## InGa₂AlBi₂Sb₂ (space group R3m)
DFT-r2SCAN results
calculated band gap: 0.00 eV

## TiCoAl (space group Cmcm), (100) surface, 7.7 Å thick film
HSE12 results
calculated band gap: 0.00 eV

## BaTiAs2 (space group P63/mmc), +2.4% biaxial strain in the (0001) plane
DFT-HSE06 results
calculated band gap: 0.00 eV

## La₃Th₄Ga₃ (space group P4/mbm)
DFT-r2SCAN results
calculated band gap: 0.00 eV

## BaCo₃O₆ (space group C2/m)
DFT-HSE06 results
calculated band gap: 2.71 eV

## Tl3CePu2Te6 (space group C2/m)
DFT-HSE06 results
calculated band gap: 1.44 eV

## NbVO₅ (space group Pnma)
DFT-HSE06 results
calculated band gap: 3.27 eV

## Ga₃Al₅As₄Sb₄ (space group R3m)
DFT-HSE06 results
calculated band gap: 0.56 eV

## CsAs₂Te₄ (space group P-1)
DFT-HSE06 results
calculated band gap: 1.41 eV

## Ba₂Mg₄Cu₂ZnCd (space group P4mm)
DFT-r2SCAN results
calculated band gap: 0.00 eV

## V2RhGa (space group P4/mmm)
DFT-r2SCAN results
calculated band gap: 0.00 eV

## AuInPd₂ (space group P4mm)
HISS+SOC results
calculated band gap: 0.00 eV

## C₁₀H₁₂IN₃O₆S (space group P2₁/m)
DFT-HSE06 results
calculated band gap: 3.04 eV

## Cu2InAlSe2S2 (space group C2)
DFT-r2SCAN results
calculated band gap: 0.93 eV

## BaCo4Ge6 (space group I-42m)
DFT-r2SCAN results
calculated band gap: 0.00 eV

## La₄SbAsS₂ (space group P2/m)
r2SCAN+rVV10 results
calculated band gap: 0.00 eV